PBEsol gives BaI₂O₆ (space group C2/c, #15) a unit-cell volume (36 atoms) of 642.2 Å³. r2SCAN predicts that Zr₃Ti₃W₄Te₃Se₁₃S₄ (space group P3, #143) has a unit-cell volume of 746.7 Å³ and a number of formula units Z of 1. r2SCAN+rVV10 gives Ca4Se3 (space group Pm-3m) a unit-cell volume of 202.4 Å³, a number of atoms in the cell of 7 and a volume per atom of 28.92 Å³. PET-OMat-S (machine-learned potential) gives FeCoPdNi (space group Pmmm, #47) a unit-cell volume (4 atoms) of 49.20 Å³.